When C-site O (site 1 of 3) in ordered W₀.₈Mo₀.₂C (P6̄m2) (20% O-doped) is calculated with r²SCAN, the density of states within about 0.4 eV of the Fermi level is 0.168 states/eV per atom.

We ran r²SCAN on vanadium-site Ti in NbVW₂ (F4̄3m) (sublattice concentration 1/8) and found that its density of states within about 0.4 eV of the Fermi level is 0.887 states/eV per atom.